{"compound": "PrCd3P3", "space_group": "P63/mmc", "system": "(0001) surface", "method": "DFT-r2SCAN", "remark": "may be polar", "surface energy per unit area [J/m2]": 0.70}
{"compound": "MnCoGe4", "space_group": "I4/m", "method": "r2SCAN+SOC", "magnetic anisotropy energy density [MJ/m³]": -0.78, "magnetocrystalline anisotropy energy [meV per magnetic atom]": -0.22, "net spin magnetization [T]": 0.12}
{"compound": "BaHfV2O8", "space_group": "P-3m1", "method": "DFT-PBEsol", "lowest zone-centre optic mode frequency (negative when imaginary) [cm^-1]": -25.69, "average high-frequency dielectric constant": 3.933, "zero-frequency electronic refractive index (directional average)": 1.983, "refractive index difference ne − no": -0.091}
{"compound": "Zr5Si3Bi", "space_group": "P63/mcm", "method": "DFT-r2SCAN", "ρλ along the worst axis [×10⁻¹⁶ Ω m²]": 40.5}
{"compound": "ScAl2Ga6", "space_group": "P6/mmm", "method": "r2SCAN-L", "E_f [eV per atom]": -0.03}
{"compound": "Ba2AlTaO6", "space_group": "Fm-3m", "method": "DFT-r2SCAN", "Ba-projected mean phonon frequency [cm^-1]": 131, "Al-projected mean phonon frequency [cm^-1]": 343, "Ta-projected mean phonon frequency [cm^-1]": 185, "O-projected mean phonon frequency [cm^-1]": 425}
{"compound": "BaPt2In", "space_group": "R-3m", "method": "DFT-r2SCAN", "density of states at the Fermi energy including spin-orbit interaction [per eV per atom]": 0.41}
{"compound": "SrGaAl3", "space_group": "I4mm", "method": "DFT-r2SCAN", "lightness (L*)": 81, "a* coordinate in CIELAB color space": 0.00, "yellowness (b*)": -4, "CIELAB chroma C*": 4}